CaAl2Ge2(0001) surface (space group P-3m1), terminated by Al over Ge
functional: DFT-r2SCAN
tensile surface stress averaged over directions: 0.1 N/m

ScTiHf2Pd12 (space group I4/mmm), -0.5% axial strain in the [100] direction
functional: WC
density of states within about 0.4 eV of the Fermi level: 0.162 states/eV per atom

Pb2Bi2NiTi3O12 (space group P1)
functional: r2SCAN+U
sizes of spin moments (with spin-orbit coupling, Ni): 1.67 μB

CsSbO3 (space group R-3)
functional: r2SCAN+rVV10
energy above hull: 0.0 meV/atom
cohesive energy: 4.19 eV/atom
density: 5.43 g/cm³
formation energy with spin-orbit coupling: -1.758 eV/atom

BaPdCu2Ga4 (space group R-3m)
functional: DFT-r2SCAN
electrons per atom (filled shells, Ba 5p): 5.9
band centre from the Fermi level (filled shells, Ba 5p): -13.86 eV
electrons per atom (filled shells, Pd 4d): 9.3
band centre from the Fermi level (filled shells, Pd 4d): -3.74 eV
electrons per atom (filled shells, Cu 3d): 9.7
band centre from the Fermi level (filled shells, Cu 3d): -3.45 eV

CaRu2C2 (space group I4/mmm), neutral Ca monovacancy, 25-atom simulation cell
functional: r2SCAN+D3(BJ)
density of states within about 0.4 eV of the Fermi level: 0.403 states/eV per atom

GdTlSe2(11-20) surface (space group R-3m), 6.2-Å-thick slab
functional: DFT-PBEsol
surface ionization energy: 4.11 eV

IrAg3 (space group Cmmm), cell parameters taken from IrRh3
functional: PBEsol+SOC
density of states within about 0.2 eV of the Fermi level: 0.552 states/eV per atom
mean Fermi velocity: 4.562 10⁵ m/s

Co5Cu (space group Amm2)
functional: DFT-r2SCAN
mean Bader basin volume (Co): 10.8 Å³
mean Bader basin volume (Cu): 10.9 Å³

AlSnSbO6 (space group P-31c), O monovacancy
functional: r2SCAN with HSE06 band edges
remark: further charges may be stable
zero phonon line (hole capture at charge +1): 2.23 eV
relaxation energy (hole capture at charge +1): 1.17 eV
mean phonon energy (hole capture at charge +1): 49 meV
lower bound on the Huang Rhys factor (hole capture at charge +1): 23.8
classical barrier to nonradiative capture (hole capture at charge +1): 0.24 eV
emission peak if radiative (hole capture at charge +1): 1.06 eV

C38H12F10N4 (space group P-1)
functional: DFT-HSE06
calculated band gap: 1.97 eV

Sn6Te5 (space group C2/m)
functional: PET-OMAD-S (machine-learned potential)
formation energy: -0.18 eV/atom

Y2IrIn8 (space group P4/mmm)
functional: DFT-r2SCAN
mean Bader charge (Y): 1.47 e
mean Bader charge (Ir): -1.37 e
mean Bader charge (In): -0.20 e

NbIrCo2 (space group P4/mmm), -1.6% biaxial strain in the (110) plane
functional: DFT-r2SCAN
lowest optical phonon at the zone centre (negative if imaginary): 160.1 cm⁻¹
electron-phonon coupling constant λ: 0.221
electrons' mean free path at 300 K: 12.86 nm

NaBi2OsO6 (space group R3)
functional: DFT-r2SCAN
largest spin moment within a sphere: 1.31 μB

4H-silicon carbide (space group P63mc), substitutional W on the Si site
functional: r2SCAN, against HSE06's band edges
defect's donor level, below the conduction-band bottom: 1.34 eV
defect's deepest level, from the nearer band edge: 1.34 eV

1T-ZrTe2 (space group P-3m1), +2% uniaxial strain along [11-20]
functional: HSEsol
density of states within about 0.2 eV of the Fermi level: 0.132 states/eV per atom

In2Al3NP4 (space group R3m), cell parameters taken from Ga2Al3NP4
functional: DFT-HSE06
mean distance to the nearest neighbour: 2.196 Å
mean distance from the In site to its 4 nearest neighbours: 2.398 Å

Ra2CuSi2O7 (space group P-421m)
functional: DFT-r2SCAN
calculated least direct gap: 1.60 eV
calculated band gap with spin-orbit coupling: 1.56 eV

Au4I3Cl (space group Cmm2)
functional: r2SCAN+rVV10
nearest neighbours (Au–Cl): 2.37 Å
nearest neighbours (Au–I): 2.60 Å

ZrIrAs (space group Imm2)
functional: DFT-HSE06
calculated band gap with spin-orbit coupling: 0.00 eV

In4AlAs2Sb3 (space group Imm2)
functional: SOGGA
lowest optical phonon at the zone centre (negative if imaginary): 29.60 cm⁻¹

C4H6CaN6O8P2 (space group P21/c)
functional: r2SCAN+rVV10
formation energy: -1.18 eV/atom

PbBrCl5 (space group C2/c)
functional: r2SCAN+rVV10
energy above hull: 128 meV/atom
cohesive energy: 2.19 eV/atom
density: 2.83 g/cm³
formation energy with spin-orbit coupling: -0.572 eV/atom